When Al2SeO6 in P-31m, no. 162 (temperature: 300) is calculated with Boltzmann equation in r²SCAN, the avg. lattice thermal conductivity (LTC) at 300 K with the r2SCAN meta-GGA is 35.2 W/(m·K), the lattice thermal conductivity along the least conductive direction at 300 K (BTE, r2SCAN) is 31.25 W/(m·K), the ratio of largest to smallest principal lattice thermal conductivity at 300 K from the phonon Boltzmann equation at the r²SCAN level is 1.38, the average phonon linewidth-to-frequency ratio at 300 K from the Boltzmann transport equation with r2SCAN is 0.62 % and the fraction of the phonon thermal conductivity carried by interband tunneling at 300 K (r2SCAN BTE) is 1.36 %.